DFT results

Compound & Space group & Functional & Result \\
\hline
NaAgMoO4 & Pnma, #62 & r²SCAN & electrons per atom (filled shells, Ag 4d) 9.9; band centre from the valence band top (filled shells, Ag 4d) -1.52 eV; electrons per atom (filled shells, Mo 4d) 3.5; band centre from the valence band top (filled shells, Mo 4d) -4.58 eV; electrons per atom (filled shells, O 2p) 4.8; band centre from the valence band top (filled shells, O 2p) -2.90 eV \\
La2YO3 & P-3m1 & r²SCAN & electrons per atom (filled shells, La 5d) 1.8; band centre from the Fermi level (filled shells, La 5d) -2.81 eV; electrons per atom (filled shells, La 4f) 0.2; band centre from the Fermi level (filled shells, La 4f) -2.52 eV; electrons per atom (filled shells, Y 4d) 1.4; band centre from the Fermi level (filled shells, Y 4d) -4.89 eV \\
Ta8Nb & I4/mmm, #139 & r²SCAN & electrons per atom (filled shells, Ta 5d) 4.0; band centre from the Fermi level (filled shells, Ta 5d) -1.70 eV; electrons per atom (filled shells, Nb 4d) 4.3; band centre from the Fermi level (filled shells, Nb 4d) -1.67 eV \\
RbBaSiO3(OH) & P2_1, #4 & r²SCAN & electrons per atom (filled shells, Rb 4p) 6.0; band centre from the valence band top (filled shells, Rb 4p) -9.25 eV; electrons per atom (filled shells, Ba 5p) 5.9; band centre from the valence band top (filled shells, Ba 5p) -10.58 eV; electrons per atom (filled shells, H 1s) 0.4; band centre from the valence band top (filled shells, H 1s) -6.76 eV \\